Calculated properties

[r2SCAN meta-GGA] Pu₂S₄U [Pbam]: electrons per atom (filled shells, S 3p) = 4.4, band centre from the Fermi level (filled shells, S 3p) = -4.10 eV
[r²SCAN+SOC] Ba₂OS [Pmn2₁]: valence spin splitting = 0.00 meV, valence spin splitting coefficient α = 0.09 eV Å, conduction spin splitting = 0.00 meV
[r²SCAN+rVV10] Al₂NiP₂S₈ [C2/m]: net moment per magnetic atom with spins free to turn = 0.00 μB
[HSE06 hybrid DFT] Ca₂NO₃Ta [Cmcm]: lowest optical phonon at the zone centre (negative if imaginary) = -160.0 cm⁻¹
[HSE06 hybrid DFT] As₂Ba₃O₁₆P₄ [C2/c], Ge_{As}: transition level above valence band (+1/-1) = 2.50 eV, transition level below conduction band (+1/-1) = 3.66 eV
[r2SCAN meta-GGA] AtNaO₃ [Pnma]: electron effective mass = 1.40 electron masses
[r2SCAN meta-GGA] Fe₄MnRu [F-43m]: reflectance (450 nm) = 59 %, reflectance (550 nm) = 57 %, reflectance (633 nm) = 56 %, reflectance (650 nm) = 56 %
[r2SCAN meta-GGA] CoGa₂Y₈ [C2/m]: nearest neighbours (Y–Co) = 2.89 Å, nearest neighbours (Y–Ga) = 2.96 Å